{"compound": "TiCrAlC", "space_group": "#187", "method": "GGA-PBEsol", "conventional cell volume (Z = 2) [Å³]": 96.62, "volume per atom [Å³]": 12.08}